| formula | space group | functional | result |
|---|---|---|---|
| V<sub>2</sub>O<sub>3</sub> | #166 | DFT (PBEsol) | volume of the unit cell (hexagonal axes) 273.3 Å³; number of formula units Z 3 |
| SrLuSb | I4/mmm | MACE-MPA-0 (machine-learned potential) | conventional cell volume (Z = 4) 387.8 Å³ |
| LaYNb<sub>2</sub>O<sub>8</sub> | #5 | MACE-MPA-0 (machine-learned potential) | unit cell volume 326.0 Å³; number of atoms in the cell 24 |
| CaCoIn4 | Cmcm | r2SCAN meta-GGA | unit cell volume 547.7 Å³; number of formula units Z 4 |